Simulation summary

filled beta-cristobalite-type CsTaN2 [Fd-3m]
functional: HSE06
unit cell volume (32 atoms): 700.9 Å³

CaCu4As2 [R-3m, no. 166]
functional: r2SCAN
unit cell volume (hexagonal axes, Z = 3): 332.8 Å³

VSeI [P-3m1, no. 164]
functional: r²SCAN+rVV10
unit cell volume: 160.9 Å³
number of formula units Z: 2

Tl2WO3(TeO3) [R3m, no. 160]
functional: r2SCAN
unit cell volume (hexagonal axes, Z = 3): 485.4 Å³

FrK2As [Fm-3m, no. 225]
functional: r²SCAN+rVV10
unit cell volume (Z = 4): 569.1 Å³

Nb8Ni [I4/mmm]
functional: GFN1-xTB (tight binding)
unit cell volume (18 atoms): 335.9 Å³
volume per atom: 18.66 Å³

BeAl2SiN4 [I-42m, no. 121]
functional: HSE06
unit cell volume: 149.6 Å³
number of formula units Z: 2

AlB3N4 [P3m1]
functional: PET-OMAD-S (machine-learned potential)
unit cell volume: 56.04 Å³
number of formula units Z: 1